DFT (PBEsol) predicts that Al ([001], [110] shear strain component = +3.38%) has a theoretical band gap of 0.00 eV. Experimentally, unstrained Al (Fm-3m) has a band gap of 0 eV (a metal, no gap).
r2SCAN+U gives Mn5W(PO4)6 (space group P1) a shear modulus of 38.0 GPa, a Young's modulus of 101 GPa, a Poisson ratio of 0.33, a density of 3.74 g/cm³, a hydrostatic bulk modulus of 95.8 GPa and a universal anisotropy index of 0.55.
r2SCAN meta-GGA predicts that CsCuGeF6 (space group C2, no. 5) has an electron density of states mass of 0.70 m_e, an effective density of conduction states at 300 K of 1.5e+19 per cm³, a distance to the next conduction band of 3.04 eV, a hole mass of 22 m_e, a hole density of states mass of 16 m_e and an effective density of valence states at 300 K of 1.7e+21 per cm³.
r2SCAN meta-GGA gives Na5ReO6 (space group C2/m, no. 12) (T = 300 K) a median free path (heat carriers) of 13 nm, a median speed (heat carriers) of 2.8 km/s and a median lifetime (heat carriers) of 4.9 ps.
HSE06+SOC gives n-type carriers in Sr4HfTi3O12 (space group Cmmm, no. 65) a highest power factor over relaxation time (300 K) of 7.4 ×10¹⁰ W/(m K² s), a highest power factor over relaxation time (600 K) of 19 ×10¹⁰ W/(m K² s) and a highest power factor over relaxation time (900 K) of 38 ×10¹⁰ W/(m K² s).
RPBE gives the Hf2Mn(311) surface (space group Fd-3m, no. 227) an adsorption energy of H by RPBE of -1.05 eV, an adsorption energy of N by RPBE of -3.32 eV and an adsorption energy of H less that of N by RPBE of 2.27 eV.
DFT (PBEsol) gives a (101) surface slab of Hf2Ni2Ga (slab thickness of about 12 Å, indexed in the ordered cell, Ni atoms nearest the surface replaced with Pt) a mean distance to the nearest neighbour of 2.510 Å, a height between the outermost atoms of 11.21 Å and a distance from a replaced site to the nearest atom of the rest of the film of 2.502 Å.
HSE06+SOC gives the GaN–In0.375Ga0.625N heterointerface (substrate: ZnO(0001)) (remark: this method failed a lab check: barrier for holes) a hole barrier from the first layer into the second of -0.298 eV.
HSE06 hybrid DFT gives KCaCo2Cl8 (space group P-1, no. 2) a theoretical least direct gap of 0.43 eV.
GFN1-xTB (tight binding) predicts that SnGeSi4 (space group P3m1, no. 156) has a lowest optical phonon at the zone centre (negative if imaginary) of 43.09 cm⁻¹.
r2SCAN meta-GGA predicts that CdTe(110) covered by YGa2 has an interface energy of 0.33 J/m².
r2SCAN+rVV10 gives TlSrSeI (space group R3m, no. 160) an electrons per atom (filled shells, Tl 6s) of 1.9, a band centre from the valence band top (filled shells, Tl 6s) of -4.23 eV, an electrons per atom (filled shells, Tl 6p) of 1.0, an electrons per atom (filled shells, Se 4p) of 5.1, a band centre from the valence band top (filled shells, Se 4p) of -1.30 eV and an electrons per atom (filled shells, I 5p) of 5.6.
r2SCAN with HSE06 band edges predicts that a Be atom occupying a B lattice site in RbNa2BO3 (space group Pmmn, no. 59) (Δμ at the growth limit of lowest defect ΔHf) (remark: further charges may be stable) has a formation energy with Fermi level at valence band top (charge 0) of -0.04 eV and a formation energy with Fermi level at valence band top (charge -1) of 2.18 eV.
r2SCAN meta-GGA gives SrAu2S4 (space group I4_1/a, no. 88) (remark: without LO-TO splitting) a highest zone-center phonon of 369 cm-1.
r2SCAN meta-GGA predicts that Fe5Rh6Cu (space group Cmmm) has an electrons per atom (filled shells, Fe 3d) of 6.4, a band centre from the Fermi level (filled shells, Fe 3d) of -4.00 eV, an electrons per atom (filled shells, Rh 4d) of 8.4, a band centre from the Fermi level (filled shells, Rh 4d) of -3.04 eV, an electrons per atom (filled shells, Cu 3d) of 9.7 and a band centre from the Fermi level (filled shells, Cu 3d) of -2.45 eV.
r2SCAN+rVV10 predicts that Ca3SnSe4 (space group R-3m, no. 166) has a density of 4.38 g/cm³, an energy above competing phases of 36 meV/atom and a cohesive energy of 4.45 eV/atom.